[r²SCAN+rVV10] Nb2IrTe6 (P-31m): cell volume = 249.7 Å³, number of formula units Z = 1, volume per atom = 27.74 Å³
[DFT-r2SCAN] TiAu2 (I4/mmm): volume of the conventional unit cell (Z = 2) = 101.2 Å³
[DFT-PBEsol] Ta3Sb2 (R-3m): unit-cell volume (hexagonal axes) = 633.1 Å³, number of formula units Z = 6, volume per atom = 21.10 Å³
[DFT-r2SCAN] Ba2MgRh4Sn3 (P-4m2): unit cell volume = 229.6 Å³, number of atoms in the cell = 10
[MACE-MPA-0 (machine-learned potential)] ScPdAgZn (F-43m): conventional cell volume (16 atoms) = 274.7 Å³, volume per atom = 17.17 Å³
[DFT-r2SCAN] Ca4AuGa (C2/c): unit cell volume (Z = 4) = 741.8 Å³
[DFT (LDA)] cubic GaMo4S8: conventional cell volume (Z = 4) = 882.4 Å³
[DFT-r2SCAN] HfZrCN (R3m): unit-cell volume (hexagonal axes) = 147.7 Å³, number of formula units Z = 3, volume per atom = 12.31 Å³